Simulation summary

GeBiSbSe4 in R3m | rev-vdW-DF2 | unit cell volume (hexagonal axes, Z = 3) 558.5 Å³ | volume per atom 26.59 Å³
Mo2Ni2Ge3Si in Pm | DFT-LDA | volume of the conventional unit cell (8 atoms) 114.2 Å³